DFT results

DFT-r2SCAN run on TlAlGeS3 (P2_1/m), hole trapped by its own lattice distortion (remark: no self-trapped carrier was found) finished: energy gain upon self-trapping = 0.00 eV
r²SCAN+rVV10 run on AuAlTe2 (Ibam), hole trapped by its own lattice distortion (remark: no self-trapped carrier was found) finished: energy gain upon self-trapping = 0.00 eV
DFT-r2SCAN run on LiNbO3-type ZnGeO3 (R3c), excess electron self-trapped as a small polaron (remark: no self-trapped carrier was found) finished: energy gain upon self-trapping = 0.00 eV
DFT-r2SCAN run on Ga3AlO6 (P-1), hole trapped by its own lattice distortion finished: energy gain upon self-trapping = 0.68 eV, height of the level above the top of the valence band = 1.90 eV, strain energy of the distorted lattice = 1.22 eV
r²SCAN+rVV10 run on Cu2SiTe3 (Cc), hole trapped by its own lattice distortion (remark: no self-trapped carrier was found) finished: energy gain upon self-trapping = 0.00 eV
DFT-r2SCAN run on FeAl3 (P42/mnm), self-trapped electron (remark: no self-trapped carrier was found) finished: energy gain upon self-trapping = 0.00 eV
DFT-r2SCAN run on orthorhombic LaTaO4, excess electron self-trapped as a small polaron (remark: The perfect crystal gains by a distortion that a defect or a carrier set off in another calculation, so it is probably unstable at 0 K, and these numbers are for the undistorted form; no self-trapped carrier was found) finished: energy gain upon self-trapping = 0.00 eV
DFT-r2SCAN run on SrSn(PO4)2 (C2/c), hole trapped by its own lattice distortion finished: energy gain upon self-trapping = 0.99 eV, height of the level above the top of the valence band = 2.43 eV, strain energy of the distorted lattice = 1.44 eV, hopping energy barrier E_hop = 0.34 eV